Calculated properties

According to HSE03, LaNNi2Sb (Cmcm) has a cell volume (20 atoms) of 322.5 Å³.